Task: estimate the DFT-r2SCAN result for InTc on top of a-HfO2 (remark: a learned potential made the glass).
Answer: work function of the parted electrode 4.19 eV and unrelaxed work of separation 0.543 J/m²

Q: What does DFT-r2SCAN give for crystalline Y on amorphous ZrO2 with 4.5 O/nm² between them (remark: a learned potential made the glass)?
A: The work function of the parted electrode is 3.135 eV and the unrelaxed work of separation is 4.835 J/m².

Q: What does DFT-r2SCAN give for crystalline W3Ir on top of a-ZrO2, with 4.5 interfacial O atoms per nm² (remark: a learned potential made the glass)?
A: The work function of the parted electrode is 5.952 eV and the unrelaxed work of separation is 4.127 J/m².